According to LDA, CsIBr2 (P63/mmc) (remark: without LO-TO splitting) has an ω_max(Γ) of 214 cm^-1.

According to r²SCAN, La10Sn4N3 (I4/mmm) has a reflectance at 450 nm of 41 %, a reflectance at 550 nm of 45 %, a reflectance at 633 nm of 43 % and a reflectance at 650 nm of 43 %.

According to HSE06, an Y-on-Hf substitution next to a Ti-on-Hf substitution in ordered Hf0.5Zr0.5O2 (Pc) (atomically ordered alloy) (remark: the host may rearrange around Ti_Hf–Y_Hf(+1)) has a complex binding energy (Ti_Hf^{•} + Y_Hf^{×} ⇌ (Ti_Hf-Y_Hf)^{•}, energy cost of separating the pair) of 0.33 eV.

At the DSH+SOC level, C4H7I2NS2 (Cc) shows a calculated electronic band gap of 4.1 eV.

At the HSE06 level, ZnScGaO4 (R3m) shows a magnetic moment per atom of 0.0 μB/atom.

At the r²SCAN level, La2Cu3Au2 (C2/m) shows a shear modulus of 25.0 GPa, an E-modulus of 67.8 GPa, a Poisson's ratio ν of 0.36, a volumetric mass density of 9.61 g cm⁻³, a bulk modulus of 77.7 GPa and a universal elastic anisotropy index of 0.62.

According to HSE06, A-site-ordered perovskite NdCu3Ru4O12 (remark: 4f moments left out) has a highest Ru on-site moment magnitude within atom-centered spheres of 1.08 μB and a highest Cu on-site moment magnitude within atom-centered spheres of 0.68 μB.

According to r²SCAN, CmO2 (Fm-3m) has a 11 component of the elastic stiffness tensor in Voigt notation of 293 GPa, a 12 component of the elastic stiffness tensor in Voigt notation of 103 GPa and a 44 component of the elastic stiffness tensor in Voigt notation of 33.0 GPa.

At the r²SCAN level, EuNpO3 (Pnma) shows a net magnetization of 1.50 T.

At the SevenNet-0 (machine-learned potential) level, GdY5Ag4Al2 (I4/mmm) shows an aggregate shear-wave velocity V_S of 1.575 km/s and a Debye temperature from elastic constants of 182.9 K.

At the r²SCAN+rVV10 level, K2YNpTe4 (P2/m) shows a calculated smallest direct band-gap energy E_g,dir of 1.21 eV and a calculated E_g (with SOC) of 0.95 eV.

According to r²SCAN+rVV10 shifted to the HSE06 gap, SrHfTe3 (C2/m) has a long-wavelength limit of the optical refractive index n_∞ of 2.86, an ε_∞ of 8.18, an optical constant n at 589 nm of 4.17, a birefringence in the long-wavelength limit of 0.270, a refractive-index anisotropy at 589 nm of 1.279 and a direct absorption onset at α = 1 μm⁻¹ of 1.96 eV.

According to r²SCAN, BaYPdS3 (Cmcm) has a V/N of 24 Å³/atom.

At the GGA-PBEsol level, Rb2HfCl2I4 (C2/m) (remark: doubtful) shows an average electron effective mass of 1.25 mₑ.

At the r²SCAN level, Ti2MoB2 (P4/mbm) shows a heat of formation of -0.7 eV/atom.

At the HSE06 with spin–orbit coupling level, holes in Ba8HfTi7O24 (I4mm) shows a Seebeck coefficient S at T = 300 K and doping concentration 1e+18 cm⁻³ of 637 μV K⁻¹, a Seebeck coefficient S at T = 300 K and doping concentration 1e+19 cm⁻³ of 440 μV K⁻¹, a Seebeck coefficient S at T = 300 K and doping concentration 1e+20 cm⁻³ of 246 μV K⁻¹ and a Seebeck coefficient S at T = 300 K and doping concentration 1e+21 cm⁻³ of 76 μV K⁻¹.

At the r²SCAN level, Sr2Pd3AgGa4 (P-4m2) shows a Re ε_r at 633 nm wavelength of -14 and an imaginary part of the dielectric function at 633 nm of 11.

According to r²SCAN+U, SrBe2MnF8 (C2/m) has an average Bader charge of Sr of 1.77 e, an average Bader charge of Be of 1.78 e, an average Bader charge of Mn of 1.68 e and an average Bader charge of F of -0.88 e.

At the r²SCAN+rVV10 level, Ca2SnBi4 (I4/mmm) shows a V/N of 32 Å³/atom.

At the evGW@r²SCAN level, InAl2P2As (I-4m2) ((110) biaxial strain, ε = -3%) shows a calculated min. direct gap of 2.370 eV.

At the r²SCAN with HSE06 band edges level, the a-ZrO2–MgRu interface (remark: a learned potential made the glass; doubtful) shows a hole Schottky barrier of 4.254 eV.

At the GGA-PBEsol level, WTiSiGe3 (Amm2) shows a frequency of the lowest Γ-point optical mode (negative values denote imaginary frequencies) of 124.6 cm^-1, an electron-phonon coupling strength λ of 0.298 and an electron mean free path (EMFP) at 300 K of 10.09 nm.

At the r²SCAN level, IrPd5Al6 (Immm) shows a CIELAB lightness L* of 76, a CIELAB a* (+ red, − green) of 14, a CIELAB b* (+ yellow, − blue) of 30 and a CIELAB chroma of 33.

At the PET-OMat-S (machine-learned potential) level, Ni2SiSe4 (Fd-3m) shows a compression modulus of 78 GPa.